Computed values

Rb2K2CdP2 [R-3m], element: K by r2SCAN+rVV10, harmonic => one-dimensional root-mean-square displacement of potassium at 298 K from dispersion-corrected r2SCAN 0.188 Å